Simulation summary

* NiCu (Pm-3m): HSE06 hybrid DFT (remark: another spin order may be lower) total spin moment 0.66 μB/formula unit
* RbMnP (P4/nmm): r2SCAN meta-GGA magnetic moment 0.00 μB/formula unit
* ZrNiAl₂ (Cmcm): r2SCAN+rVV10 total magnetic moment per formula unit 0.00 μB
* FeAu₅Ag₂ (I4/mmm): DFT-LDA (remark: another spin order may be lower) total magnetic moment 3.16 μB per formula unit
* PtCo₄Pd (P3m1): DFT-LDA (remark: another spin order may be lower) total spin moment 7.17 μB per formula unit
* Sr₃Ca₂V₃O₁₃ (P-1): r2SCAN+U magnetic moment 0.00 μB/formula unit
* B20 manganese monosilicide (P2₁3): OFR2 net moment per formula unit 1.0 μB
* Na₅Mn₄FeO₁₀ (R-3m): r2SCAN meta-GGA (remark: another spin order may be lower) total spin moment per formula unit 21.0 μB